Computed values

Within PET-MAD-S 1.6 (machine-learned potential), HfPtGe in Pnma is found to have a structural energy difference relative to the F-43m form of 107.5 meV/atom.